DFT results

Task: estimate the r2SCAN meta-GGA result for In5AlP6 [P-4m2].
Answer: lowest optical-branch frequency at the BZ center (negative for an imaginary mode) 50.69 1/cm, lattice thermal conductivity (κxx + κyy + κzz)/3 at 300 K 31.64 W/(m·K), lattice contribution to the thermal conductivity normal to the c axis at 300 K 36.08 W/(m·K) and average κL at 300 K (isotopically pure) 31.78 W/(m·K)

Task: estimate the DFT-LDA result for Pb₅S₂Te₃ [C2/m].
Answer: lowest optical-branch frequency at the BZ center (negative for an imaginary mode) 17.42 1/cm

Q: What does DFT (PBEsol) give for Ca₂RuZn₃ [R3̄m]?
A: The lowest optical-branch frequency at the BZ center (negative for an imaginary mode) is 117.2 1/cm, the ab-plane electron-phonon resistivity at 300 K is 43.85 μΩ cm, the ρph(300 K) along c is 30.44 μΩ cm, the electron-phonon mass enhancement parameter λ is 0.375 and the 300 K electron mean free path is 6.093 nm.

Task: estimate the MEAM (force field) result for alpha′-CoFe (biaxially strained by +2.4% in the (110) plane).
Answer: lowest optical-branch frequency at the BZ center (negative for an imaginary mode) 243.2 1/cm

Q: What does DFT (PBEsol) give for SrCa₄CdSe₆ [C2/m] (biaxially strained by -3.6% in the (010) plane)?
A: The lowest optical-branch frequency at the BZ center (negative for an imaginary mode) is 47.89 1/cm, the mean electronic dielectric constant ε∞ is 6.474 and the zero-frequency electronic refractive index (directional average) is 2.544.

Task: estimate the r2SCAN meta-GGA result for AgCuGa2Te3S [Cm] (+3% biaxial strain in the (001) plane, other dimensions held).
Answer: lowest optical-branch frequency at the BZ center (negative for an imaginary mode) 48.43 1/cm

Task: estimate the PET-MAD-S 1.6 (machine-learned potential) result for CsNaSn2Cl6 [R3].
Answer: lowest optical-branch frequency at the BZ center (negative for an imaginary mode) 39.17 1/cm

Q: What does r2SCAN meta-GGA give for ceria (CeO₂) (+1.5% biaxial (111) strain at constant perpendicular cell length)?
A: The lowest optical-branch frequency at the BZ center (negative for an imaginary mode) is 244.6 1/cm.